Simulation summary

Within DFT-HSE06, lithium lutetium oxide (LiLu₃O₅) (P1̄) is found to have a net spin moment of 0.0 μB per atom.

Within DFT-PBE, calcium lead phosphide (CaPb₂P₂) (P3̄m1) (in the unit cell of CaCd₂P₂) is found to have an average DOS within approximately ±0.2 eV of the Fermi level of 0.301 states/eV per atom.

cubic boron monoarsenide (F4̄3m) (uniaxially strained by +3.6% along [111], zero transverse strain) was studied in GFN1-xTB (tight binding), where its lowest optical-branch frequency at the BZ center (negative for an imaginary mode) equals 646.2 cm-1.

Within DFT-r2SCAN, titanium molybdenum nitride (TiMoN) (P3m1) is found to have a lowest optical-branch frequency at the BZ center (negative for an imaginary mode) of 182.4 cm-1, a phonon contribution to the basal-plane electrical resistivity at 300 K of 21.09 uOhm cm, a phonon-limited resistivity along the c axis at 300 K of 17.30 uOhm cm, an electron-phonon mass enhancement parameter λ of 0.458 and an electron mean free path (EMFP) at 300 K of 5.890 nm.

Within DFT-PBEsol, ordered Sn₀.₅Si₀.₅F₃ (P1) is found to have a net spin moment of 0.0 μB per atom.

Li8SnAs (P6/mmm) was studied in DFT-PBE, where its ρ equals 2.11 g/cm3, its atomisation energy per atom equals 2.26 eV per atom and its Fermi-level density of states equals 0.27 per eV per atom.

thorium platinum carbide (ThPtC₆) (P3̄m1) was studied in DFT-r2SCAN, where its net spin moment equals 0.0 μB per atom.

Experiment gives CrO(OH) (bracewellite, Pnma) a density of 4.286 g/cm³ (X-ray density). guyanaite (chromium(III) oxyhydroxide) (Pmn2₁) was studied in DFT-r2SCAN, where its ρ equals 4.53 g/cm3, its energy relative to competing phases equals -19 meV/atom and its atomisation energy per atom equals 4.81 eV per atom.

SrCaZr2O6 (Cmmm) was studied in DFT-r2SCAN, where its ΔH_f equals -3.5 eV per atom.

Within HSE (33% exact exchange) defect energies in mass action, ZnSe grown in a hydrogen ambient (10^0 bar, 1000 °C, anion share 0.55) with Li at a doping level of 10^16 cm⁻³ and given a post-growth anneal at 450 °C is found to have a common logarithm of the number of holes per cubic centimeter of 15.99 and a log₁₀(compensating charge density/cm⁻³) of 14.39.

dipotassium disilicate (Cc) (gap: G0W0) was studied in the Bethe-Salpeter equation (on r2SCAN's bands), where its E_b^BSE (lowest singlet exciton) equals 1.164 eV, its E(first bright exciton) − E(S_1) equals 0.000 meV, its energy of the first non-dark singlet exciton relative to the lowest singlet equals 0.000 meV, its total oscillator strength f_tot of the first bright exciton equals 0.26 per nm³, its oscillator strength of the first bright exciton along its strongest polarization direction equals 0.8 per nm³ and its E(S_1) − E(T_1) equals 209.8 meV.

potassium indium bromide (K₄InBr₅) (I4/m) was studied in DFT-HSE06, where its calculated E_g equals 3.6 eV.

Within WC, intermetallic SrAl₄ (I4/mmm) (in the unit cell of SrGa₄) is found to have an average DOS within approximately ±0.2 eV of the Fermi level of 0.263 states/eV per atom.

Within DFT-PBEsol, a neutral aluminum-site vacancy (V_Al) (site 4 of 7) in Al₇P₆As (Cm) (42-atom simulation cell, with respect to the elemental phases) (remark: doubtful) is found to have an E_f of 4.8 eV.

Within r2SCAN+U, MnHPO₃ (R3̄) is found to have a ΔH_f of -1.9 eV per atom.

blue gold (AuIn₂) (at 2 GPa) was studied in WC+SOC, where its average DOS within approximately ±0.2 eV of the Fermi level equals 0.341 states/eV per atom and its average v_F equals 11.10 10⁵ m/s.